Calculated properties

Task: estimate the hybrid DFT (HSE06) result for tetragonal TaW6Co (P4/mmm).
Answer: conventional cell volume (Z = 1) 125.5 Å³ and volume per atom 15.68 Å³

Task: estimate the DFT-PBEsol result for D022 VPt3 (I4/mmm).
Answer: conventional cell volume (8 atoms) 115.1 Å³

Q: What does hybrid DFT (HSE06) give for orthorhombic CaZn3SeTeS2 (Pmm2)?
A: The conventional cell volume is 204.1 Å³, the number of atoms in the cell is 8 and the volume per atom is 25.52 Å³.

Q: What does LAK give for tetragonal Ga3AsSb2 (I-4m2)?
A: The conventional cell volume (12 atoms) is 341.0 Å³.

Task: estimate the PET-MAD-S 1.6 (machine-learned potential) result for tetragonal CdPt4PdSb (P4/mmm).
Answer: conventional cell volume 121.7 Å³ and number of atoms in the cell 7

Task: estimate the DFT-PBEsol result for Ca2PbHfO6 (P21/c).
Answer: conventional cell volume (20 atoms) 260.8 Å³

Task: estimate the DFT (r2SCAN) result for tetragonal Ca3La2N3 (I4/mmm).
Answer: conventional cell volume (16 atoms) 360.0 Å³

Task: estimate the DFT (r2SCAN) result for scheelite strontium tungsten oxide (I4_1/a).
Answer: conventional cell volume (24 atoms) 354.0 Å³

Q: What does HSE06+D3 give for CuCdAuSiTe4 (I-4)?
A: The conventional cell volume (Z = 2) is 446.9 Å³.

Task: estimate the LC-ωPBE result for hexagonal YTlSSe (P-6m2).
Answer: conventional cell volume (8 atoms) 218.8 Å³

Task: estimate the DFT-PBE result for cubic LiH (lithium hydride) (Fm-3m).
Answer: conventional cell volume 65.65 Å³, number of atoms in the cell 8 and volume per atom 8.207 Å³

Q: What does B1WC give for orthorhombic Sr3SiO (Imma)?
A: The conventional cell volume (Z = 4) is 497.2 Å³ and the volume per atom is 24.86 Å³.

Q: What does PET-OMAD-S (machine-learned potential) give for monoclinic Al11InSb12 (Cm) (remark: doubtful: it relaxed to a cell whose proportions differ from the given one's by over 8%)?
A: The conventional cell volume (48 atoms) is 1103 Å³.

Task: estimate the DFT-PBE result for tetragonal Sc3CoNi2Sb3 (I-4m2).
Answer: conventional cell volume (18 atoms) 342.9 Å³ and volume per atom 19.05 Å³

Q: What does DFT-PBE give for cubic EuIn (Pm-3m)?
A: The conventional cell volume (2 atoms) is 61.68 Å³ and the volume per atom is 30.84 Å³.

Task: estimate the BEEF-vdW result for orthorhombic K2PbI4 (Imma).
Answer: conventional cell volume (Z = 4) 1304 Å³

Q: What does r2SCAN+rVV10 give for triclinic NaLi2AlF6 (P-1)?
A: The conventional cell volume is 192.4 Å³ and the number of atoms in the cell is 20.

Q: What does SevenNet-l3i5 (machine-learned potential) give for tetragonal Np2SO (P4/mmm)?
A: The conventional cell volume (Z = 1) is 77.20 Å³.

Task: estimate the hybrid DFT (HSE06) result for LaZnGe (P-6m2).
Answer: conventional cell volume (3 atoms) 70.00 Å³ and volume per atom 23.33 Å³

Task: estimate the vdW-DF-cx result for cubic Mg6PbO8 (Fm-3m).
Answer: conventional cell volume 664.1 Å³ and number of formula units Z 4

Q: What does HSE12s give for tetragonal CdRh4Zn2Ge (P4/mmm)?
A: The conventional cell volume (8 atoms) is 112.1 Å³ and the volume per atom is 14.02 Å³.

Q: What does SevenNet-0 (machine-learned potential) give for cubic ZrCu2Ga (Fm-3m)?
A: The conventional cell volume is 244.1 Å³, the number of formula units Z is 4 and the volume per atom is 15.26 Å³.

Task: estimate the MACE-MPA-0+D3(BJ) (machine-learned potential) result for orthorhombic CdZnGeO4 (Pmma).
Answer: conventional cell volume 167.8 Å³, number of atoms in the cell 14 and volume per atom 11.99 Å³

Task: estimate the DFT (r2SCAN) result for TiFe4Al (F-43m).
Answer: conventional cell volume 306.2 Å³ and number of formula units Z 4